BiNi2 in Pmma, orthorhombic by r2SCAN+rVV10 (remark: the magnetic order is undecided) -> magnetic moment 1.36 μB/formula unit
NiFe6Ca3B2 in R-3m, rhombohedral by GGA-PBE (remark: another spin order may be lower) -> magnetic moment 11.87 μB/formula unit
Al7MnBe8Si8N24 in P1, triclinic by r2SCAN meta-GGA (remark: the magnetic order is undecided) -> magnetic moment 4.00 μB/formula unit
CaMnTi8P12O48 in R-3, rhombohedral by r2SCAN+U -> magnetic moment 5.00 μB/formula unit